With r2SCAN+rVV10, we obtain for luzonite-type In<sub>0.25</sub>Ga<sub>0.75</sub>As(110) (Ga<sub>2</sub>As<sub>2</sub>-terminated, with InGaAs<sub>2</sub> beneath and, on the other side, InGaAs<sub>2</sub>-terminated, with Ga<sub>2</sub>As<sub>2</sub> beneath) a mean E<sub>surf</sub> of 0.79 J/m^2 and an average tensile surface stress (τ<sub>11</sub> + τ<sub>22</sub>)/2 of 0.6 N/m.
With r2SCAN meta-GGA, we obtain for AlMg<sub>4</sub>Y<sub>5</sub>(001) (#123) (Mg-terminated, with Y, Mg, Y, Mg, Y and Al beneath and, on the other side, Y-terminated, with Mg, Y and Al beneath) a mean E<sub>surf</sub> of 1.01 J/m^2 and an average tensile surface stress (τ<sub>11</sub> + τ<sub>22</sub>)/2 of 1.5 N/m.
Calculations on the (10-11) surface of MnBe2 (P63/mmc) (ending in half a plane of Mn over 2 Be and, on the other side, ending in half a plane of Mn over MnBe) with r2SCAN meta-GGA yield a mean E<sub>surf</sub> of 2.75 J/m^2 and an average tensile surface stress (τ<sub>11</sub> + τ<sub>22</sub>)/2 of 0.5 N/m.
Calculations on the (201) surface of monoclinic Cu2SiS3 (Cc) (ending in S over Si (out of SiS), S (out of CuS) and Cu and, on the other side, ending in Cu (out of CuS) over S (out of SiS), Cu, CuS and SiS) with r2SCAN meta-GGA yield a mean E<sub>surf</sub> of 0.46 J/m^2 and an average tensile surface stress (τ<sub>11</sub> + τ<sub>22</sub>)/2 of -0.2 N/m.
Calculations on WTa<sub>3</sub>(111) (#65) (Ta-terminated, with Ta and Ta beneath and, on the other side, W-terminated, with Ta beneath) with r2SCAN meta-GGA yield a mean E<sub>surf</sub> of 3.03 J/m^2 and an average tensile surface stress (τ<sub>11</sub> + τ<sub>22</sub>)/2 of 3.2 N/m.
With r2SCAN meta-GGA, we obtain for Ir<sub>5</sub>TiMg<sub>2</sub>B<sub>2</sub>(210) (#127) (Mg-terminated, with TiIr<sub>3</sub> beneath and, on the other side, Mg-terminated, with Ir<sub>2</sub>B<sub>2</sub> beneath) a mean E<sub>surf</sub> of 2.42 J/m^2 and an average tensile surface stress (τ<sub>11</sub> + τ<sub>22</sub>)/2 of 1.4 N/m.
Calculations on Zn<sub>2</sub>PtMg<sub>3</sub>Y<sub>3</sub>(0001) (#189) (Mg<sub>3</sub>Zn<sub>2</sub>-terminated, with Y<sub>3</sub>Pt beneath and, on the other side, Y<sub>3</sub>Pt-terminated, with Mg<sub>3</sub>Zn<sub>2</sub> beneath) with r2SCAN meta-GGA yield a mean E<sub>surf</sub> of 1.13 J/m^2 and an average tensile surface stress (τ<sub>11</sub> + τ<sub>22</sub>)/2 of 1.0 N/m.
Calculations on the (010) surface of BaUS3 (Pnma) (ending in S over U and, on the other side, ending in BaS over S) with r2SCAN+rVV10 yield a mean E<sub>surf</sub> of 0.70 J/m^2.
Calculations on AgPd<sub>4</sub>Ba<sub>2</sub>Sb<sub>3</sub>(001) (#115) (terminated by half a plane of Ba, with Pd beneath and, on the other side, terminated by half a plane of Ba, with Sb beneath) with r2SCAN meta-GGA yield a mean E<sub>surf</sub> of 0.92 J/m^2 and an average tensile surface stress (τ<sub>11</sub> + τ<sub>22</sub>)/2 of 0.0 N/m.
Calculations on the (001) surface of Pb3SnTe4 (P4/mmm) (ending in SnTe over PbTe and, on the other side, ending in PbTe over PbTe and PbTe) with r2SCAN+rVV10 yield a mean E<sub>surf</sub> of 0.34 J/m^2 and an average tensile surface stress (τ<sub>11</sub> + τ<sub>22</sub>)/2 of 0.0 N/m.
Calculations on MnTlAs<sub>3</sub>S<sub>6</sub>(11-20) (#159) (S-terminated, with As, S, S (out of AsS), As and TlMnS beneath and, on the other side, S-terminated, with As (out of AsS) and S beneath) with r2SCAN meta-GGA yield a mean E<sub>surf</sub> of 0.14 J/m^2, an occupied surface-state energy referenced to the valence band top of 0.44 eV and an average tensile surface stress (τ<sub>11</sub> + τ<sub>22</sub>)/2 of 0.1 N/m.
Calculations on Au<sub>2</sub>PdNiBa<sub>8</sub>(001) (#10) (terminated by half a plane of Ba, with 2 Ba and NiPd beneath and, on the other side, terminated by half a plane of Ba, with 2 Au beneath) with r2SCAN meta-GGA yield a mean E<sub>surf</sub> of 0.49 J/m^2 and an average tensile surface stress (τ<sub>11</sub> + τ<sub>22</sub>)/2 of 0.2 N/m.
Calculations on In<sub>3</sub>AsTe<sub>3</sub>(100) (#8) (terminated by half a plane of In, with 2 Te beneath and, on the other side, terminated by half a plane of In, with Te beneath) with r2SCAN+rVV10 yield a mean E<sub>surf</sub> of 0.53 J/m^2 and an average tensile surface stress (τ<sub>11</sub> + τ<sub>22</sub>)/2 of 0.5 N/m.
Calculations on PtFe<sub>3</sub>N(111) (#221) (N-terminated, with Fe<sub>3</sub>Pt beneath and, on the other side, Fe<sub>3</sub>Pt-terminated, with N beneath) with r2SCAN meta-GGA yield a mean E<sub>surf</sub> of 2.00 J/m^2 and an average tensile surface stress (τ<sub>11</sub> + τ<sub>22</sub>)/2 of 2.4 N/m.
Calculations on InIr<sub>4</sub>Sr<sub>2</sub>Sb<sub>3</sub>(001) (#115) (Sb-terminated, with 2 Ir beneath and, on the other side, Sr-terminated, with Ir beneath) with r2SCAN meta-GGA yield a mean E<sub>surf</sub> of 1.05 J/m^2 and an average tensile surface stress (τ<sub>11</sub> + τ<sub>22</sub>)/2 of 0.9 N/m.
With r2SCAN+rVV10, we obtain for the (001) surface of Y6Se5 (C2/m) (ending in 2 Se over 3 Y and, on the other side, ending in 3 Y over 3 Se) a mean E<sub>surf</sub> of 1.19 J/m^2 and an average tensile surface stress (τ<sub>11</sub> + τ<sub>22</sub>)/2 of 0.9 N/m.
Calculations on Zn<sub>5</sub>Ag<sub>3</sub>(010) (#65) (AgZn<sub>3</sub>-terminated, with Ag beneath and, on the other side, Ag-terminated, with 2 Zn beneath) with r2SCAN meta-GGA yield a mean E<sub>surf</sub> of 0.92 J/m^2 and an average tensile surface stress (τ<sub>11</sub> + τ<sub>22</sub>)/2 of 2.6 N/m.
With r2SCAN meta-GGA, we obtain for 15R-ZnS(01-12) (terminated by half a plane of Zn, with S, Zn, S and Zn beneath and, on the other side, terminated by half a plane of Zn, with S, Zn and S beneath) a mean E<sub>surf</sub> of 0.68 J/m^2, an occupied surface-state energy referenced to the valence band top of 1.08 eV and an average tensile surface stress (τ<sub>11</sub> + τ<sub>22</sub>)/2 of 0.0 N/m.